{"compound": "Sr2RhO4 (distrontium rhodate)", "space_group": "#139", "method": "r²SCAN", "transport spin polarization [%]": -61}
{"compound": "Al3PSb2", "space_group": "#156", "system": "on the lattice of Ga3PSb2", "method": "PBEsol", "minimum optical phonon frequency ω_min at the Γ point (imaginary modes negative) [1/cm]": 43.22}
{"compound": "TmCuAs2", "space_group": "#129", "method": "r²SCAN", "heat of formation [eV per atom]": -0.9}
{"compound": "MnAl2I6Cl2", "space_group": "#12", "method": "r2SCAN+U+rVV10", "net magnetic moment μ [μ_B/atom]": 0.0}
{"compound": "ScCoNi2Ga4", "space_group": "R-3m", "method": "r2SCAN+SOC", "orbital contribution to the Co magnetic moment with spins oriented along the c axis [μB]": 0.045, "orbital contribution to the Ni magnetic moment with spins oriented along the c axis [μB]": 0.006, "orbital moment of Co for a-axis magnetisation [μB]": 0.050, "orbital moment of Ni for a-axis magnetisation [μB]": 0.009}
{"compound": "Sb (0001)/WSe2 monolayer junction", "method": "r2SCAN+rVV10", "unrelaxed work of separation W_sep [J m⁻²]": 0.258, "height of the monolayer above the substrate surface [angstrom]": 3.53, "work function Φ of the contact [eV]": 4.21, "sheet-induced vacuum level shift [eV]": -0.0903}
{"compound": "SrTa4O11", "space_group": "P6322", "system": "Sr 3d5/2 core level", "method": "HSE06", "binding energy relative to the valence band maximum [eV]": 128.70}
{"compound": "ZnBeTe2", "space_group": "#31", "system": "conduction-band electrons", "method": "HSE06+SOC", "Seebeck coefficient at 600 K and a carrier concentration of 1e+18 cm⁻³ [μV/K]": -661, "Seebeck coefficient at 600 K and a carrier concentration of 1e+19 cm⁻³ [μV/K]": -464, "Seebeck coefficient at 600 K and a carrier concentration of 1e+20 cm⁻³ [μV/K]": -273, "Seebeck coefficient at 600 K and a carrier concentration of 1e+21 cm⁻³ [μV/K]": -107}
{"compound": "C17H15BrO", "space_group": "#5", "method": "r2SCAN+rVV10", "C 2p PDOS per atom integrated over occupied states": 2.8, "occupied C 2p band center relative to the valence band maximum [eV]": -4.49, "H 1s PDOS per atom integrated over occupied states": 0.7, "occupied H 1s band center relative to the valence band maximum [eV]": -5.43, "O 2p PDOS per atom integrated over occupied states": 4.6, "occupied O 2p band center relative to the valence band maximum [eV]": -3.90}
{"compound": "CsSc2F7", "space_group": "#65", "method": "r²SCAN", "hole mass along the b-axis [m_e]": 2.5, "a-axis hole effective mass [m_e]": 3.6, "effective hole mass along the crystallographic c axis [m_e]": 6.7}
{"compound": "B5N2PAs2", "space_group": "#160", "method": "PET-OMAD-S (machine-learned potential)", "remark": "without LO-TO splitting", "top zone-centre optical mode [1/cm]": 1090}
{"compound": "Ca2GeB2O7", "space_group": "P-421m", "system": "at 600 K", "method": "r²SCAN", "lattice thermal conductivity along the a axis within a single 100 nm grain [W m⁻¹ K⁻¹]": 3.3, "κL ∥ b (within one 100 nm grain) [W m⁻¹ K⁻¹]": 3.3, "intragrain lattice thermal conductivity along c for a grain size of 100 nm [W m⁻¹ K⁻¹]": 2.5}
{"compound": "orthorhombic Ag3Sn", "system": "isolated Al solute atom", "method": "r²SCAN", "remark": "it replaces Sn; with a chemical potential of 0.0 eV for the replaced atom", "E_sol relative to the pure solute element [eV]": -0.07}
{"compound": "zinc-blende indium(III) phosphide", "system": "N_P-P_In complex", "method": "r²SCAN", "lowest energy found relative to the nearest-neighbour configuration for defects 4.9 Å apart in charge state +2 [eV]": -0.25}
{"compound": "Sc2Zn2Ga", "space_group": "Cmmm", "method": "r²SCAN", "plasma frequency ωp [eV]": 4.50, "square root of the mean-square Fermi velocity [×10⁵ m/s]": 4.43, "bulk resistivity × electron mean free path [×10⁻¹⁶ Ω m²]": 11.4, "minimum plasma frequency [eV]": 3.94, "ħω_p (max) [eV]": 5.05, "resistivity scaling figure of merit ρλ for the best axis [×10⁻¹⁶ Ω m²]": 9.22}
{"compound": "Rb2MoSe4", "space_group": "Pnma", "method": "r2SCAN+rVV10", "average QTAIM charge of Rb [e]": 0.82, "average QTAIM charge of Mo [e]": 1.31, "average QTAIM charge of Se [e]": -0.74}
{"compound": "β-tin", "space_group": "#141", "method": "r²SCAN", "mean Sn on-site force constant [N/m]": 57}
{"compound": "I-42d ZnGeP2(110) on R-3c LaAlO3(11-20)", "method": "r2SCAN+rVV10", "work per unit area to separate the interface into two free surfaces [J m⁻²]": 1.44, "shortest distance across the interface [angstrom]": 1.89, "interface dipole potential step ΔV [eV]": 1.70}
{"compound": "Y2TeSe", "space_group": "P63/mmc", "method": "r2SCAN+rVV10", "bare Drude plasma energy [eV]": 2.46, "minimum principal-axis bare plasma energy ħω_p,min [eV]": 1.80, "energy of the lowest-lying plasmon [eV]": 15.85, "−Re(ε)/Im(ε) at a wavelength of 633 nm": 0.47, "solar absorptance at zero transmittance [%]": 47, "visible light transmittance of a 10 nm film [%]": 46}
{"compound": "Cr2Pt6B", "system": "thin film exposing the (111) face, about 14 Å thick (on the ordered crystal's own axes), with V for the outermost Cr", "method": "HSE12", "density of states within about 0.2 eV of the Fermi energy [states/eV per atom]": 0.255, "near-EF spin polarization [%]": -3.26, "maximum site-projected spin moment [μB]": 3.639}
{"compound": "orthorhombic CaVO3", "space_group": "Pnma", "system": "at 2 GPa", "method": "r²SCAN", "volume [A^3/atom]": 11}
{"compound": "SrLuSi4N7", "space_group": "#186", "method": "r²SCAN", "heat of formation [eV per atom]": -1.5}
{"compound": "ZnFe2F6", "space_group": "#136", "method": "r2SCAN+U and HSE06", "static εr": 7}
{"compound": "Rb3HgMn2Cl9", "space_group": "#164", "method": "r2SCAN+U+rVV10", "heat of formation [eV per atom]": -1.7}